DFT results

Task: estimate the r2SCAN+rVV10 result for amorphous indium silicon tungsten gallium oxide (Si/(In+Si+W+Ga) = 0.27, W/(In+Si+W+Ga) = 0.16, Ga/(In+Si+W+Ga) = 0.05) (remark: a learned potential made the glass).
Answer: gravimetric density 5.542 g/cm3, Young's modulus E 80.122 GPa, mean number of nearest neighbours around a cation 5.043, bond length averaged over all bonds 1.976 angstrom and ΔE_form -2.211 eV per atom